Calculated properties

crystal  symmetry  theory  E above hull [meV atom⁻¹]  density of states at the Fermi level [per eV per atom]  unrenormalized Sommerfeld coefficient γ0 [mJ/(mol K²)]  ρ_calc [g/cc]
hexagonal PrNi4B  P6/mmm  r²SCAN  0.0  0.38  5.46  8.38